| compound | space group | method | result |
|---|---|---|---|
| ZrSiC2 | R3m | rSCAN | unit cell volume (hexagonal axes, Z = 3) 159.6 Å³; volume per atom 13.30 Å³ |
| NaReO3 | P4/mbm | HSE06 hybrid DFT | unit cell volume (20 atoms) 223.2 Å³; volume per atom 11.16 Å³ |
| BaRh2O6 | P-31m | SevenNet-0 (machine-learned potential) | cell volume V 138.8 Å³; number of formula units Z 1 |
| zirconium silicate | P2 | BLYP | volume of the conventional unit cell (Z = 3) 354.4 Å³ |